First-principles data

formula  space group  method  remark  result
WFeZn2O6  P1  r2SCAN+U  -  magnetic moment 0.00 μB/formula unit
Co4Cu3CaO12  Im-3  r2SCAN  the magnetic order is undecided  total spin moment per formula unit 1.0 μB
MnSrO3  Pm-3m  r2SCAN  -  total spin moment 0.00 μB/formula unit
Mg2SbN  Cmcm  r2SCAN  -  net magnetic moment 0.00 μB/formula unit
Tl6Zr5C4  P-3m1  r2SCAN  -  magnetic moment 0.00 μB per formula unit
GaMgNaH6  P-31c  r2SCAN  -  total magnetic moment 0.00 μB per formula unit
Pt3Ir4Fe2  C2/m  PBEsol+SOC  not the ground state  magnetic moment per formula unit 5.68 μB
PuYbO4  R-3m  r2SCAN  -  net magnetic moment 2.00 μB/formula unit
TiZrNb2O8  Pmm2  revTPSS  another spin order may be lower  total spin moment 1.98 μB per formula unit
Al2La2SrBa2O9  I4/mmm  r2SCAN  -  total magnetic moment 0.00 μB per formula unit
PdPtGa  Pnma  r2SCAN  -  total magnetic moment 0.00 μB/formula unit
Bi2LaO4Cl  P4/mmm  r2SCAN+rVV10  -  total spin moment 0.00 μB/formula unit